RhRu2 in Cmcm, No. 63; r²SCAN; permittivity at 633 nm (ε1): -9.6; permittivity at 633 nm (ε2): 51
Fe4PtTi in F-43m, No. 216; r²SCAN; permittivity at 633 nm (ε1): -3.4; permittivity at 633 nm (ε2): 29
La2Ni2Zn in P4/mbm, No. 127; r²SCAN; permittivity at 633 nm (ε1): -5.7; permittivity at 633 nm (ε2): 21
FeMnP2Zr in I-4m2, No. 119; r²SCAN; permittivity at 633 nm (ε1): 5.7; permittivity at 633 nm (ε2): 14